PET-MAD-S 1.6 (machine-learned potential) run on ZnCdHg4S2Se4 in Cm finished: V/N = 27.1 Å³ per atom
optPBE-vdW run on ordered Cs₀.₂₅Rb₀.₂₅Li₀.₅Br in Imm2 finished: me* = 0.38 m₀
r2SCAN run on W₂MnFe₃ in P6₃/mmc finished: magnetization = 0.33 T, spin polarisation P(EF) = -21 %
r2SCAN run on EuAu₂Si₂ in I4/mmm finished: position of the reflectivity dip = 650 nm, reflectivity at the dip = 44 %
r2SCAN run on Pd₄Ag₅Sn₃ in P3m1, point defect Bi_{Sn} (next to 6 Ag and 6 Sn), site fraction 1/12 finished: cell parameter a = 3.129 angstrom, cell parameter along the c axis = 26.35 angstrom, ⟨dNN⟩ (dopant site, 12-fold coordination) = 3.132 angstrom, change in cell volume per atom = 1.062 %
r2SCAN run on SrGaTcO₅ in C2/c finished: shortest Ga–O bond length = 1.83 angstrom, shortest Tc–O bond length = 1.88 angstrom, shortest Sr–O bond length = 2.53 angstrom
r2SCAN run on Ti3IrSe6 in R-3 finished: shortest Ir–Se bond length = 2.53 angstrom, shortest Ti–Se bond length = 2.56 angstrom
r2SCAN run on LaIrGeSi in Cmcm finished: unscreened Drude plasma frequency ħω_p = 4.60 eV, lowest principal unscreened plasma frequency = 2.73 eV, lowest volume plasmon energy Ep = 15.55 eV, percentage of solar radiation absorbed by an opaque slab = 45 %, visible transmittance T_vis at a film thickness of 10 nm = 32 %, width of the hyperbolic frequency range = 0.00 eV
RPA@r2SCAN run on 1T-TaS₂ in P3̄m1 finished: heat of formation = -1.21 eV per atom; vs experiment: TaS2 (phase not stated): formation enthalpy = -354 kJ/mol (298.15 K)
r2SCAN run on BaSrP2O7 in Pnma finished: elastic stiffness C11 = 130 GPa, elastic stiffness C12 = 40.3 GPa, elastic stiffness C13 = 39.4 GPa, elastic stiffness C22 = 101 GPa, elastic stiffness C23 = 36.7 GPa, elastic stiffness C33 = 95.0 GPa
r2SCAN run on CeIrAl4Si2 in P4/mmm finished: minimum Si–Si interatomic distance = 2.29 angstrom, shortest Ir–Al bond length = 2.51 angstrom, shortest Ce–Si bond length = 3.21 angstrom
MACE-MPA-0 (machine-learned potential) run on Ag₂Pd₂SnSb in P4mm finished: V/N = 19.4 Å³ per atom